V<sub>4</sub>CrMn (space group P4/mmm, No. 123) was studied in r²SCAN, where its formation energy equals -0.1 eV/atom.
Within r2SCAN+rVV10, C4H4CaO6 (space group C2/c) is found to have an effective mass of electrons of 7.30 m₀.
Within r2SCAN with HSE06 band edges, Ga on N's site in ScGa3N4 (space group Cm) (site 2a at 0.31 0 0.3, in the growth that favours it most) (remark: further charges may be stable) is found to have a formation energy at the VBM for charge state +1 of 2.15 eV, a formation energy at the VBM for charge state 0 of 4.10 eV and a formation energy at the VBM for charge state -1 of 6.64 eV.
Within r²SCAN, the (10-10) surface of 8H-SiC (space group P63mc) (ending in half a plane of Si2C2 over Si3C3, from the bulk band edges) is found to have a surface electron affinity (EA) of 3.9 eV. Measurements on SiC (4H, P63mc) find a surface electron affinity of 3.5 eV (300 K).
CaHf<sub>5</sub>N<sub>6</sub> (space group C2/m, No. 12) was studied in r²SCAN, where its T<sub>vis</sub> of a 10 nm film equals 75 %, its width of the hyperbolic frequency range equals 0.00 eV and its average imaginary part of the interband relative permittivity (800–2500 nm) equals 26.
Within r²SCAN, Sc3WN (space group Pm-3m) is found to have a V/N of 17 Å^3/atom.
Within HSE06, corrected for spin-orbit coupling, K<sub>2</sub>Sn<sub>2</sub>S<sub>5</sub> (space group C2/c, No. 15) is found to have a computed direct gap E<sub>g</sub>^dir of 2.65 eV.
Within r²SCAN, Ti<sub>2</sub>IrB<sub>2</sub> (space group P4/mbm, No. 127) is found to have a dip position in the reflection spectrum of 490 nm and a reflectivity at the dip of 44 %.